Simulation summary

crystal	space group	system	method	remark	result	lab value
Au2SiTe4	I-42m	-	PET-OMat-S (machine-learned potential)	without LO-TO splitting	maximum zone-center phonon frequency (no LO-TO splitting) 321 1/cm	-
Ba1 Cu1 S3 Y1	Cmcm	-	DFT-PBEsol	-	ΔE_f -1.79 eV atom⁻¹	-
Bi6 O12 Se1	R-3	-	DFT-r2SCAN	-	avg. Bader vol. (Bi) 18.9 Å3; avg. Bader vol. (Se) 6.8 Å3; avg. Bader vol. (O) 13.9 Å3	-
Sc3CoC4/O-terminated diamond(110) Schottky junction	-	-	DFT-r2SCAN	-	interfacial energy per unit area (γ_int) -2.82 J/m2	-
Re0.75Hf0.25	P63/mmc	random alloy	DFT-r2SCAN	The cell didn't keep the structure that is given, since the atoms of one kind of site moved 0.42 Å together, its atoms lie 0.40 Å (rms) from their sites and it was strained by 11%, so its values are those of a distorted form	volume per atom 16.0 Å³/atom	-
Ag3 Sb1 Te4	C2/m	-	r2SCAN+rVV10	-	N(E_F) including spin-orbit coupling 0.41 per eV per atom	-
DyHoNBr3	C2/m	-	r2SCAN+rVV10	-	volume per atom 25.1 Å³/atom	-
Al1 Co1 Fe14 (110)	Cmmm	top layer Fe3Al, then 4 Fe	DFT-r2SCAN	-	work function φ 4.18 eV	-
Co3 Nb2 Sn1	P63/mmc	-	PBEsol+SOC	-	near-Fermi-level density of states (DOS, window half-width ≈ 0.4 eV) 1.389 states/eV per atom	-
tetragonal ZnCN2(110) deposited on cubic GaAs(110)	-	-	r2SCAN+rVV10	-	work per unit area to separate the interface into two free surfaces 0.432 J/m2; smallest cross-interface atomic separation 2.06 Å; interfacial dipole 0.121 eV	-
Ba3 Nb2 O9 Zn1	P-3m1	-	DFT-r2SCAN	-	O 2p orbital occupancy per atom 5.1; occupied O 2p band centre relative to the VBM -1.85 eV	-
Ir1 Nb6 Sn1	Pm-3	arsenic incorporated on the tin sublattice (As_Sn), 1-in-4 replacement	DFT-HSE06	doubtful: it includes the strain energy of another functional's geometry	energy of substitution -0.80 eV	-
Sc5Al3N8	Pmmm	-	evGW@r2SCAN	-	calculated smallest valence-to-conduction band gap at the same k-point 1.649 eV	-
Cu2CdSiSe3Te	Cm	(010) surface, 4.1 Å film	DFT-r2SCAN	-	calculated smallest valence-to-conduction band gap at the same k-point 1.854 eV	-
Ni	-	-	PBEsol+SOC	-	near-Fermi-level density of states (DOS, window half-width ≈ 0.2 eV) 1.673 states/eV per atom; largest local magnetic moment (spin contribution) 0.601 μ_B; magnitude of the largest atomic orbital magnetic moment 0.045 μ_B	ordered moment = 0.6 μB (fcc, for Ni, 0 K, neutron diffraction)
Rb3 Sc2 Te6 Ti1	C2/m	-	r2SCAN+rVV10 shifted to the HSE06 gap	-	calculated onset–gap separation (E_onset − E_gap) 0.45 eV; E_onset (direct absorption, α = 10/μm) 2.45 eV; α at 589 nm (direct transitions only) 6.4 per μm; η_max of an ideal 0.5 μm thick solar cell (direct transitions only) 23.0 %	-